## Cu2HgSiSe3S (space group Cm), Al on Si's site
HSE results
acceptor level (0/-) above Ev: 0.05 eV
acceptor level (0/-) below Ec: 1.03 eV

## intermetallic PdIn (space group Pm-3m)
r²SCAN results
vibrational free energy F_vib at T = 50 K: 18 meV per atom
vibrational free energy F_vib at T = 100 K: 11 meV per atom
vibrational free energy F_vib at T = 200 K: -19 meV per atom
vibrational free energy F_vib at T = 298 K: -60 meV per atom
vibrational free energy F_vib at T = 600 K: -230 meV per atom
vibrational free energy F_vib at T = 1000 K: -516 meV per atom

## intermetallic BaAuIn (space group P-62m)
r²SCAN results
bulk modulus B0: 38 GPa

## yttrium gold silicide Y2Au3Si (space group Fmmm)
r²SCAN results
free-carrier plasma frequency: 3.70 eV
r.m.s. Fermi speed: 4.24 ×10⁵ m/s
resistivity–mean free path product (ρλ): 18.0 ×10⁻¹⁶ Ω m²
smallest intraband plasma frequency: 2.97 eV
Drude plasma energy (maximum over directions): 4.04 eV
figure of merit ρλ along the optimal transport axis: 15.8 ×10⁻¹⁶ Ω m²

## manganese gold telluride MnAuTe2 (space group R-3m)
r2SCAN+SOC results
orbital moment per Mn atom (M ∥ c): 0.058 μB

## V2CdCl6 (space group C2/m), Ti substituting for V, 1 in 6
r2SCAN+rVV10 results
remark: not the ground state
a-axis lattice constant: 13.21 Å
length of lattice vector b: 3.690 Å
c-axis length: 8.636 Å
average distance from the impurity site to the 6 nearest atoms: 2.541 Å
lattice volume change on a per-atom basis: 0.703 %

## magnesium iron carbide MgFeC2 (space group Amm2)
r²SCAN results
heat of formation: 0.25 eV per atom

## Si0.62Al0.22Ca0.16O1.73 glass
r2SCAN+rVV10 results
remark: a learned potential made the glass; this method failed its lab check; its conductivities tend to be low
kAF (T = 100 K): 0.457 W m-1 K-1
kAF (T = 150 K): 0.640 W m-1 K-1
kAF (T = 200 K): 0.767 W m-1 K-1
kAF (T = 250 K): 0.858 W m-1 K-1
kAF (T = 400 K): 1.02 W m-1 K-1
kAF (T = 500 K): 1.07 W m-1 K-1

## InCdAsS (space group R3m)
r2SCAN+rVV10 results
cV(298 K): 0.281 J g⁻¹ K⁻¹

## HgMnC4N4S4 (space group I-4), As on the S site (AsS), 1 in every 8 substituted
HSE results
calculated highest occupied to lowest unoccupied eigenvalue gap: 1.884 eV
total magnetic moment per cell: 11 μB
largest single-site spin moment (m_max): 4.479 μB

## Al2CuIr2CoV2 (space group P-4m2)
r²SCAN results
reflectance trough wavelength: 660 nm
reflectance at the dip: 43 %

## an amorphous solid of 80.0% TeO2, 10.0% Li2O, 10.0% Nb2O5 by moles
r2SCAN+rVV10 results
remark: a learned potential made the glass; this method failed its lab check; its conductivities tend to be low
kAF (T = 600 K): 0.618 W m-1 K-1

## HfNbSe3Te (space group Pm)
BEEF-vdW results
DOS near EF (about ±0.4 eV): 0.515 states/eV per atom

## cerium magnesium nitride CeMg4N4 (space group C2/m)
r2SCAN shifted to the HSE06 gap results
long-wavelength refractive index: 2.48
electronic dielectric constant: 6.13
index of refraction at 589 nm: 2.71
birefringence Δn at long wavelengths: 0.098
double refraction for 589 nm light: 0.139
direct optical absorption onset E_onset at 1 μm⁻¹: 2.66 eV

## NaRhSe2 (space group P-3m1)
r²SCAN results
bulk modulus B0: 62 GPa

## sodium tantalum selenide NaTaSe2 (space group P-6m2)
PET-OMat-S+D3(BJ) (machine-learned potential) results
heat of formation: -0.95 eV per atom